Computed values

Q: What does r²SCAN give for a selenium–tungsten divacancy in 2H-tungsten(IV) selenide (remark: a lower state of v_Se–v_W(-1) may be missing)?
A: The E(-/0) - E_VBM is 0.36 eV.

Q: What does r2SCAN with spin–orbit coupling give for hole carriers in ordered MgSe0.8S0.2 (Immm, No. 71)?
A: The S (300 K, doping 1e+18 cm⁻³) is 524 μV/K, the S (300 K, doping 1e+19 cm⁻³) is 327 μV/K, the S (300 K, doping 1e+20 cm⁻³) is 141 μV/K and the S (300 K, doping 1e+21 cm⁻³) is 51 μV/K.

Task: estimate the r²SCAN result for disodium hexafluorotitanate (P321, No. 150) (absolute temperature 300 K).
Answer: ω at 50% κph accumulation (100 nm grains) 37 1/cm and ω at 90% κph accumulation (100 nm grains) 223 1/cm

Task: estimate the r2SCAN shifted to the HSE06 gap result for Ti2CaBaO6 (Amm2, No. 38).
Answer: long-wavelength index of refraction 2.12, electronic dielectric constant 4.48, index of refraction at 589 nm 2.18, long-wavelength birefringence 0.029, birefringence value (Δn) at λ = 589 nm 0.045 and Abbe no. 26

Task: estimate the r2SCAN+SOC result for CuAuY (I4mm, No. 107).
Answer: atomic volume 19.2 Å^3/atom

Q: What does r²SCAN give for Al3NiSc3Si2 (P-62m, No. 189)?
A: The elastic shear modulus is 85.5 GPa, the tensile modulus is 205 GPa, the ν is 0.20, the density is 3.71 g/cc, the incompressibility K is 114 GPa and the universal anisotropy is 0.23.

Task: estimate the PBEsol result for orthorhombic zirconium(IV) molybdate (+0.8% (001) biaxial strain) (remark: without LO-TO splitting).
Answer: highest Γ-point phonon frequency 998 1/cm

Q: What does r2SCAN+rVV10 shifted to the HSE06 gap give for LaPS4 (I4_1/acd, No. 142)?
A: The ordinary-ray index of refraction at a wavelength of 589 nm is 2.41 and the RI at 589 nm (along c) is 2.45.

Task: estimate the r²SCAN result for BaCa2MgPd (P4/mmm).
Answer: Ba atomic magnetic moment μ(Ba) 0.20 Bohr magnetons and Pd atomic magnetic moment μ(Pd) 0.08 Bohr magnetons

Task: estimate the r²SCAN result for yttrium dioxycarbonate (Cmcm, No. 63).
Answer: elastic shear modulus 57.2 GPa, tensile modulus 151 GPa, ν 0.32, density 4.62 g/cc, incompressibility K 137 GPa and universal anisotropy 0.85

Q: What does r²SCAN give for Ag2LaCa2 (P4/mbm, No. 127)?
A: The calcium 3d density of states at the Fermi energy per eV per calcium atom is 0.34, the lanthanum 5d density of states at the Fermi energy per eV per lanthanum atom is 1.41, the lanthanum 4f density of states at the Fermi energy per eV per lanthanum atom is 0.097 and the silver 4d density of states at the Fermi energy per eV per silver atom is 0.027.

Task: estimate the TM result for C6H8Al2O4 (P-1, No. 2).
Answer: calculated band gap Eg 2.89 eV

Task: estimate the r²SCAN result for antiperovskite ZnMn3N.
Answer: elastic tensor component C11 238 GPa, elastic tensor component C12 78.9 GPa and elastic tensor component C44 78.6 GPa

Task: estimate the r²SCAN result for bismuth metaphosphate (C222_1, No. 20).
Answer: average net Bader charge per Bi atom 2.27 e, average net Bader charge per P atom 3.89 e and average net Bader charge per O atom -1.55 e

Task: estimate the r2SCAN with HSE06 band edges result for interstitial O in double perovskite tricalcium tungstate (defect formation energy minimized over growth conditions) (remark: further charges may be stable).
Answer: defect formation energy at the valence band maximum (q = +2) -0.12 eV, defect formation energy at the valence band maximum (q = +1) 0.74 eV, defect formation energy at the valence band maximum (q = 0) 2.03 eV, defect formation energy at the valence band maximum (q = -1) 5.01 eV and defect formation energy at the valence band maximum (q = -2) 7.90 eV

Task: estimate the r²SCAN result for the RhRuMnTa (111) surface (F-43m, No. 216) (outermost layer half a plane of Rh, subsurface Mn).
Answer: vacuum work function 4.19 eV

Task: estimate the r2SCAN+rVV10 shifted to the HSE06 gap result for PuS2Cl2 (C2/m).
Answer: energy at which direct absorption first reaches 10 per micrometre 1.75 eV and limiting efficiency of a 0.5-micrometre-thick solar cell based on the direct absorption spectrum 29.2 %

Q: What does r2SCAN+rVV10 give for Sr3Ni (Cmcm)?
A: The optical reflectivity R at 450 nm is 57 %, the optical reflectivity R at 550 nm is 59 %, the optical reflectivity R at 633 nm is 63 % and the optical reflectivity R at 650 nm is 63 %.

Q: What does HSE06 give for Ti on the Zr site in ZrYN2 (R-3m, No. 166) (substitution level 1/7)?
A: The substitutional energy is 0.81 eV.

Q: What does r²SCAN give for Al2Ga7Y3 (Cmmm, No. 65)?
A: The occupation n_4d per Y atom is 2.2, the Y 4d-band center vs. EF (occupied states) is -2.34 eV, the occupation n_4s per Ga atom is 1.0, the Ga 4s-band center vs. EF (occupied states) is -6.59 eV, the occupation n_4p per Ga atom is 2.1 and the Ga 4p-band center vs. EF (occupied states) is -3.28 eV.

Q: What does rev-vdW-DF2 give for As9SeS5 (Cm, No. 8)?
A: The calculated band gap Eg is 0.00 eV.

Q: What does r2SCAN+rVV10 give for Ga2TlLi3O6 (P-31m, No. 162)?
A: The formation enthalpy is -1.70 eV atom⁻¹.

Q: What does r2SCAN+rVV10 and r2SCAN give for rhombohedral perovskite caesium germanium iodide?
A: The peak electromechanical coupling k² of the shear thickness mode is 14.5 %, the maximum e31,f of a clamped film is 0.20 C/m2 and the max. energy harvesting FoM is 0.23 GPa.

Task: estimate the r2SCAN+rVV10 result for Ba4GaAs4 (P42/nmc).
Answer: Im ε_inter at ħω = 0.5 eV 14, Im ε_inter at ħω = 0.75 eV 4.0, Im ε_inter at ħω = 1 eV 2.7, Im ε_inter at ħω = 1.25 eV 2.2, Im ε_inter at ħω = 1.5 eV 2.7 and Im ε_inter at ħω = 2 eV 4.3